RPA@r²SCAN predicts that Ta5W3 (P4/mmm) has a formation enthalpy of -0.06 eV atom⁻¹.
r2SCAN gives Zr3WN6 (Cmc21) a shear modulus G of 81.1 GPa, a Young's modulus (Y) of 213 GPa, a Poisson's ratio ν of 0.31, a mass density of 7.20 g/cm3, a bulk modulus of 185 GPa and a universal anisotropy of 1.0.
r2SCAN predicts that the Rb₂UO₂Cl₄·2H₂O (001) surface (P-1) (H (out of ClH) termination above OH, Cl (out of ClH) and Rb) has an out-of-plane displacement of outer hydrogen atoms (positive away from the slab centre) of -1.00 Å.
r²SCAN with HSE06 band edges gives a Zr dopant on a Tb site (ZrTb) in Tb₃CuSnS₇ (P6₃) (at the defect's most favorable μ limit) a defect formation energy at mid-gap of 0.97 eV.
r2SCAN predicts that ScZrAu₂Ga₂ (P-6m2) has a reflectivity at 450 nm of 45 %, a reflectivity at 550 nm of 50 %, a reflectivity at 633 nm of 51 % and a reflectivity at 650 nm of 51 %.
r²SCAN+U predicts that MnTa2O6 (P-31m) has an average electron effective mass of 1.40 m0.
r²SCAN+rVV10 predicts that Bi₄InSe₇ (P-3m1) has a D(EF) of 0.63 per eV per atom.
r²SCAN+rVV10 gives HfTiNi2Si8 (P2/m) a formation enthalpy of -0.35 eV atom⁻¹.
LDA gives hcp aluminium (+1.6% axial strain in the [0001] direction) a near-Fermi-level density of states (DOS, window half-width ≈ 0.2 eV) of 0.422 states/eV per atom and an average Fermi velocity of 14.73 10⁵ m/s.
r2SCAN gives Hf₂Ni₂Pd (P4/mbm) a dip position in the reflection spectrum of 410 nm and a reflectance at the dip minimum of 44 %.
r2SCAN predicts that CaAu3Si (P4/nmm) has an average QTAIM atomic volume of Ca of 14.2 Å3, an average QTAIM atomic volume of Au of 24.8 Å3 and an average QTAIM atomic volume of Si of 13.2 Å3.
r2SCAN predicts that GdNi2P2 (I4/mmm) has a reflectivity at 450 nm of 43 %, a reflectivity at 550 nm of 47 %, a reflectivity at 633 nm of 48 % and a reflectivity at 650 nm of 48 %.
r²SCAN+rVV10 with HSE06 band edges predicts that a Br dopant on a S site (BrS) in platinum disulphide (PtS₂) (R-3m) has a PL band width W(300 K) for hole capture by the 0 state of 0.38 eV.
r2SCAN predicts that ordered Hf₀.₅Ti₀.₅Si (P2₁/m) has a Si–Si nearest-neighbor distance of 2.41 Å, a dNN(Ti–Si) of 2.60 Å and a dNN(Hf–Si) of 2.65 Å.
PBEsol predicts that the rhombohedral dysprosium oxide fluoride (0001) surface (12.6 Å thick film) has a surface energy of 1.15 J m-2.
a photodiode's simulation (drift-diffusion, with HSE06's gap and AMSET on r²SCAN's bands) gives cubic BaZrO3 (Pm-3m) (remark: for evenly absorbed light, since the calculation absorbs none) a photodetector bandwidth of 2.49 GHz and a saturation photocurrent per unit area of 3045.5 A/cm².
HSE06 gives RbEuMo₂O₈ (P4/nnc) a computed Eg^dir of 3.12 eV.
r2SCAN predicts that Cr₅CoIr₆ (Immm) has a maximum sphere-projected spin moment of 2.63 μB.
r²SCAN+rVV10 gives CuCrP2S6 (P21/c) a mass density of 3.12 g/cm3, a ΔE vs. competing phases of -5 meV atom⁻¹ and a crystal binding energy relative to isolated atoms of 3.85 eV atom⁻¹.
r2SCAN gives Nb₆CrGa (Pm-3) a niobium 4d density of states at the Fermi energy per eV per niobium atom of 0.65, a chromium 3d density of states at the Fermi energy per eV per chromium atom of 0.45, a gallium 4s density of states at the Fermi energy per eV per gallium atom of 0.022 and a gallium 4p density of states at the Fermi energy per eV per gallium atom of 0.13.
r2SCAN predicts that FePt5Ag2 (I4/mmm) has a 3d-projected electron count per Fe site in the occupied bands of 6.4, an occupied Fe 3d band center relative to the Fermi level of -4.10 eV, a 5d-projected electron count per Pt site in the occupied bands of 9.0, an occupied Pt 5d band center relative to the Fermi level of -3.32 eV, a 4d-projected electron count per Ag site in the occupied bands of 9.8 and an occupied Ag 4d band center relative to the Fermi level of -4.49 eV.
r²SCAN+U gives Na₃Yb₂CrO₆ (C2/m) a DOS effective mass md* of the conduction band of 15 m0, an electron effective density of states (Nc) at 300 K of 1.4e+21 cm⁻³, a separation between the lowest conduction band and the next one of the same spin of 0.08 eV, a mh of 9.1 m0, a DOS effective mass m*_DOS (holes) of 17 m0 and a NV (300 K) of 1.7e+21 cm⁻³.
r2SCAN predicts that Ho₅Ni₂In₄ (Pbam) has a holmium 5d density of states at the Fermi energy per eV per holmium atom of 0.75, a nickel 3d density of states at the Fermi energy per eV per nickel atom of 0.28, an indium 5s density of states at the Fermi energy per eV per indium atom of 0.031 and an indium 5p density of states at the Fermi energy per eV per indium atom of 0.37.
r²SCAN+U predicts that MgV3(SO4)6 (P1) has a dNN(S–O) of 1.44 Å, a dNN(V–O) of 1.89 Å and a dNN(Mg–O) of 2.04 Å.